Computed values

Within GGA-PBE, L12 TiCo3 (Pm-3m) is found to have a conventional cell volume (4 atoms) of 46.84 Å³.
Within r2SCAN+SOC, CuCdAu₂Sc₂ (I4/mmm) is found to have a volume of the unit cell of 431.1 Å³ and a number of atoms in the cell of 24.
Within r2SCAN+rVV10, CuAgCl₂ (P3m1) is found to have a volume of the unit cell of 80.92 Å³ and a number of atoms in the cell of 4.
Within WC, CsBiS2 (R3m) is found to have a volume of the conventional unit cell (hexagonal axes, 12 atoms) of 356.4 Å³.
Within r2SCAN meta-GGA, Tb2MgNi9Cu3B3 (R-3m) is found to have a unit cell volume (hexagonal axes) of 1308 Å³ and a number of formula units Z of 6.
SnSi₃ (Cmcm) was studied in GFN1-xTB (tight binding), where its unit cell volume equals 387.7 Å³ and its number of formula units Z equals 4.
TlAgS (Pnma) was studied in r2SCAN meta-GGA, where its conventional cell volume (12 atoms) equals 291.9 Å³ and its volume per atom equals 24.32 Å³.
Within r2SCAN meta-GGA, Sc₅Ge₄ (Pnma) is found to have a conventional cell volume of 712.8 Å³ and a number of formula units Z of 4.
Within r2SCAN meta-GGA, Be₄Ni₂Zr₃ (C2/m) is found to have a cell volume (18 atoms) of 246.6 Å³ and a volume per atom of 13.70 Å³.
Within r2SCAN meta-GGA, In₅La₄S₁₃ (Pbam) is found to have a unit cell volume of 1046 Å³, a number of formula units Z of 2 and a volume per atom of 23.77 Å³.
Within r2SCAN+SOC, Ti₃NbC₂ (Pm) is found to have a cell volume V of 80.53 Å³ and a number of atoms in the cell of 6.
Ge (Ia-3) was studied in HSE06 hybrid DFT, where its cell volume (16 atoms) equals 337.3 Å³.